First-principles data

When α-PbAlO4B is calculated with HSE06, the net magnetization is 0.00 μ_B/atom.

We ran r²SCAN on LaYRu2Sn2 in Cm and found that its enthalpy of formation is -0.55 eV per atom.

When Pd(111) on TiSi(210) (FeB structure) is calculated with r2SCAN+rVV10 (remark: this method failed its lab check), the interfacial cleavage energy is 4.13 J m⁻², the interfacial work of adhesion (bounded above by 2γ of the metal) is 3.78 J m⁻² and the contact angle is 0 degrees.

When Er3AmS6 in P21/m is calculated with r²SCAN, the ⟨V_Bader⟩(Er) is 14.8 Å3, the ⟨V_Bader⟩(Am) is 19.9 Å3 and the ⟨V_Bader⟩(S) is 27.5 Å3.

We ran r²SCAN on orthorhombic BiCu2LaO2Te2 in Cmm2, #35 (Cmm2 ordered phase) and found that its me* is 0.33 m0.

When tetragonal Cu3Zr4 in I4/mmm, #139 is calculated with r²SCAN, the dip position in the reflection spectrum is 740 nm and the R at the reflectance dip is 53 %.

We ran r²SCAN on orthorhombic Al5Au2La in Immm, #71 and found that its 3p orbital population per Al atom (occupied states) is 2.2 and its normalized first moment of the occupied Al 3p projected density of states about EF is -4.01 eV.

We ran r²SCAN on Ruddlesden-Popper Cr2Sr3O7 and found that its maximum local magnetic moment is 1.59 μB, its saturation magnetization is 0.00 T and its magnitude of the spin polarisation P at the Fermi energy is 0.00 %.